Computed values

| Compound | Space group | System | Method | Remark | Result |
|---|---|---|---|---|---|
| Er3Cu4Sn4 | Immm, #71 | - | r2SCAN meta-GGA | - | interband ε_2 at 0.5 eV 33; interband ε_2 at 0.75 eV 23; interband ε_2 at 1 eV 18; interband ε_2 at 1.25 eV 16; interband ε_2 at 1.5 eV 23; interband ε_2 at 2 eV 17 |
| zinc-blende gallium(III) phosphide | - | Ag_i diffusion, +1 charge state | RPA+ on HSE06's orbitals | - | migration energy E_m for 3D transport 0.37 eV |
| K2MoBr5Cl | C2 | - | r2SCAN+U+rVV10 | - | energy above hull (E_hull) 19 meV per atom; mass density 3.74 g/cm^3 |
| Sr2BiScO6 | P21/c | Eu on Sr's site, in the growth that favours it most | r2SCAN with HSE06 band edges | - | charge-state +1 formation energy (E_F at the VB maximum) -1.98 eV; charge-state 0 formation energy (E_F at the VB maximum) 0.68 eV; charge-state -1 formation energy (E_F at the VB maximum) 3.96 eV; charge-state -2 formation energy (E_F at the VB maximum) 7.02 eV; charge-state -3 formation energy (E_F at the VB maximum) 10.32 eV |
| Sc8Al2Sn | C2/m | - | r2SCAN meta-GGA | - | elastic modulus c46 20.8 GPa |
| LaScTe3 | Pnma, #62 | - | r2SCAN+rVV10 | - | formation energy -1.67 eV per atom |
| CsAcMnTe3 | P21/m, #11 | - | r2SCAN+rVV10 | - | hole effective mass along [010] 0.34 mₑ; effective mass of holes in the a direction 4.0 mₑ |
| Ni2W(CN)8 | I4/mcm | - | r2SCAN meta-GGA | without LO-TO splitting | maximum zone-center phonon frequency (no LO-TO splitting) 2261 cm⁻¹ |
| Sr2Mn3O8 | C2/m, #12 | - | r2SCAN+U | - | calculated minimum direct band gap 2.11 eV |
| AuAl (0001) | P63/mcm, #193 | t_film = 7.1 Å | HSE06 hybrid DFT | - | work function Φ 4.62 eV |
| Li2MgTl | Fm-3m, #225 | - | r2SCAN meta-GGA | - | plasma frequency 6.81 eV; Fermi velocity v_F (rms) 10.7 ×10⁵ m/s; electrical resistivity times electron MFP 11.5 ×10⁻¹⁶ Ω m² |
| FrIF6 | R-3, #148 | - | r2SCAN meta-GGA | - | VB1–VB2 splitting 2.35 eV |
| C6H4Cl2N2NiS | Pmma, #51 | - | r2SCAN+rVV10 | - | elastic modulus c44 0.0 GPa; elastic modulus c55 14.8 GPa; elastic modulus c66 0.4 GPa |
| Ag3TaTe4 (100) | P-43m, #215 | top layer half a layer of Ag, then 2 Te | r2SCAN+rVV10 | - | depth of empty surface states below the conduction band minimum 0.15 eV; mean tensile surface stress (τ_11 + τ_22)/2 0.1 N/m |
| Nb6FeRh | Pm-3 | neutral Fe vacancy, Fe-rich | r2SCAN+rVV10 | - | defect formation energy 3.26 eV |
| Cu3Pt on amorphous ZrO2 | - | - | r2SCAN meta-GGA | a learned potential made the glass; this method failed a lab check: effective work function on HfO₂ | eWF 4.476 eV |